{"formula": "Ag4GaSn", "sg": "Imma", "xc": "r²SCAN", "energy above the convex hull [meV/atom]": 63, "cohesive energy (E_coh) [eV atom⁻¹]": 2.88, "DOS(E_F) [per eV per atom]": 0.29, "γ_band [mJ/(mol K²)]": 4.08, "crystal density [g/cm^3]": 9.15, "formation energy with SOC [eV atom⁻¹]": 0.053}
{"formula": "CoPd12Pt3", "sg": "P4/mmm, #123", "xc": "r²SCAN", "energy above the convex hull [meV/atom]": 21, "cohesive energy (E_coh) [eV atom⁻¹]": 4.46, "DOS(E_F) [per eV per atom]": 1.19, "γ_band [mJ/(mol K²)]": 45.0, "crystal density [g/cm^3]": 13.45, "formation energy with SOC [eV atom⁻¹]": -0.023}
{"formula": "TiV2Cr", "sg": "P4/mmm, #123", "xc": "r²SCAN", "energy above the convex hull [meV/atom]": 82, "cohesive energy (E_coh) [eV atom⁻¹]": 4.31, "DOS(E_F) [per eV per atom]": 1.18, "γ_band [mJ/(mol K²)]": 11.08, "crystal density [g/cm^3]": 5.88}
{"formula": "Ti5AuSb3", "sg": "P63/mcm, #193", "xc": "r²SCAN", "energy above the convex hull [meV/atom]": 0.0, "cohesive energy (E_coh) [eV atom⁻¹]": 4.40, "DOS(E_F) [per eV per atom]": 0.43, "γ_band [mJ/(mol K²)]": 9.18, "crystal density [g/cm^3]": 8.07, "formation energy with SOC [eV atom⁻¹]": -0.572}